{"compound": "Ba3Sc2Bi4", "space_group": "C2/m", "system": "+1.5% biaxial strain in the (100) plane", "method": "HSE06", "calculated minimum direct energy gap [eV]": 0.943}
{"compound": "H6K2O6Sn", "space_group": "R-3", "system": "n-type carriers", "method": "HSE06 with spin–orbit coupling", "Seebeck coefficient S at T = 900 K and doping concentration 1e+18 cm⁻³ [μV/K]": -528, "Seebeck coefficient S at T = 900 K and doping concentration 1e+19 cm⁻³ [μV/K]": -332, "Seebeck coefficient S at T = 900 K and doping concentration 1e+20 cm⁻³ [μV/K]": -151}